First-principles data

At the PET-OMAD-S (machine-learned potential) level, InGaAl2S6 (#8) shows a volume of the unit cell of 397.0 Å³ and a number of formula units Z of 2.

According to r2SCAN, fcc Co has a volume of the unit cell of 43.32 Å³ and a number of atoms in the cell of 4.

According to HSE12s, Mo3Cu2 (I4/mmm) has a volume of the unit cell (Z = 2) of 141.1 Å³.

At the PBEsol level, WC-type WN shows a volume of the unit cell of 20.18 Å³, a number of atoms in the cell of 2 and a volume per atom of 10.09 Å³.

At the LAK level, Cd2HgS3 (#119) shows a volume of the unit cell (12 atoms) of 323.6 Å³ and a volume per atom of 26.96 Å³.

According to SCAN+rVV10, HfPdGa (#187) has a volume of the unit cell (3 atoms) of 49.42 Å³.

According to r2SCAN, Sc17TiMo3O36 (#1) has a volume of the unit cell of 640.1 Å³ and a number of formula units Z of 1.

At the LDA level, ZrVS3Te (#156) shows a volume of the unit cell (Z = 1) of 121.5 Å³.

At the r2SCAN+rVV10 level, K3Bi3US8 (#166) shows a volume of the unit cell (hexagonal axes, 45 atoms) of 1280 Å³.

At the r2SCAN level, Rb2Li4UO6 (#164) shows a volume of the unit cell (13 atoms) of 182.0 Å³.

At the PET-MAD-S 1.6 (machine-learned potential) level, Ti2MoSi6 (#21) shows a volume of the unit cell (Z = 2) of 244.2 Å³ and a volume per atom of 13.57 Å³.

According to r2SCAN, Ca5Al2P6 (Pbam) has a volume of the unit cell (26 atoms) of 571.0 Å³ and a volume per atom of 21.96 Å³.

According to r2SCAN, CTiO4 (#216) has a volume of the unit cell of 391.1 Å³ and a number of formula units Z of 4.

According to rVV10, CdMn2Br6 (P-31m) has a volume of the unit cell of 249.5 Å³ and a number of formula units Z of 1.

According to r2SCAN+U, Rb4Fe5O10 (I-4) has a volume of the unit cell of 652.5 Å³, a number of atoms in the cell of 38 and a volume per atom of 17.17 Å³.

According to SCAN, zinc-blende BeSe has a volume of the unit cell (Z = 4) of 136.9 Å³.

According to r2SCAN+rVV10, Ni3Be2Si (P-3m1) has a volume of the unit cell (6 atoms) of 56.46 Å³ and a volume per atom of 9.410 Å³.

According to r2SCAN, Li5HgCd4 (#123) has a volume of the unit cell of 178.2 Å³, a number of formula units Z of 1 and a volume per atom of 17.82 Å³.

At the MACE-MPA-0 (machine-learned potential) level, Hf2ZrSiO8 (#119) shows a volume of the unit cell of 295.7 Å³ and a number of formula units Z of 2.

According to r2SCAN+rVV10, C19H13IN2O2 (#4) has a volume of the unit cell (74 atoms) of 768.1 Å³ and a volume per atom of 10.38 Å³.

According to PBE, ScBN2 (C2/m) has a volume of the unit cell (16 atoms) of 150.3 Å³ and a volume per atom of 9.396 Å³.

At the PBEsol level, Ge5SSe2Te2 (#8) shows a volume of the unit cell of 462.5 Å³, a number of formula units Z of 2 and a volume per atom of 23.12 Å³.

At the r2SCAN+rVV10 level, Mg3NF3 (#221) shows a volume of the unit cell (7 atoms) of 73.78 Å³.

At the WC level, RbZn2I5 (#5) shows a volume of the unit cell (16 atoms) of 621.6 Å³ and a volume per atom of 38.85 Å³.

According to PET-MAD-S 1.6 (machine-learned potential), SrHfB2C2 (#164) has a volume of the unit cell (Z = 1) of 62.42 Å³ and a volume per atom of 10.40 Å³.

According to r2SCAN, NaMg2Se2Cl (#36) has a volume of the unit cell of 657.6 Å³ and a number of formula units Z of 4.

According to Stillinger-Weber (force field), Cd5S3Te2 (C2) has a volume of the unit cell of 563.7 Å³, a number of atoms in the cell of 20 and a volume per atom of 28.19 Å³.

According to BLYP, GeSiO4 (#4) has a volume of the unit cell (12 atoms) of 182.1 Å³.

At the LDA level, InGaN2 (I-42d) shows a volume of the unit cell of 209.5 Å³ and a number of formula units Z of 4.

According to PET-MAD-S 1.6 (machine-learned potential), Sn3SiSSe7 (#1) has a volume of the unit cell of 359.2 Å³ and a number of atoms in the cell of 12.

At the r2SCAN+D3(BJ) level, Zr2NiPdBi2 (#25) shows a volume of the unit cell (6 atoms) of 137.9 Å³ and a volume per atom of 22.98 Å³.

According to SG4, Hg2Mo2Ni3Ir (#107) has a volume of the unit cell of 230.2 Å³ and a number of formula units Z of 2.